First-principles data

Calculations on Pd₂NiSi₄ (space group C2/m, monoclinic) (uniaxially strained by +0.8% along [100]) with r²SCAN yield a longest distance from Si to its first shell of neighbours of 2.519 Å and a mean transverse strain of -0.302 %.